RbScIn2Cl6 in R3, rhombohedral by HSE06 hybrid DFT => cell volume (hexagonal axes) 1013 Å³, number of atoms in the cell 30